DFT results

compound, symmetry, case, theory, DC dielectric constant specified in the AMSET settings, effective PO phonon energy ħω_PO [meV]
CdCaSeS, P3m1, -, phonons at Γ and the response to a field (r2SCAN+rVV10), 9.8, 31
Bi3LaNa6, R-3m, "temperature: 900, bands: hse06, carriers: electrons, doping: 19", phonons at Γ and the response to a field (r2SCAN), 26.8, 15
BiSbTe3, P21/m, "temperature: 600, bands: hse06, carriers: holes, doping: 19", phonons at Γ and the response to a field (r2SCAN+rVV10), 89.9, 16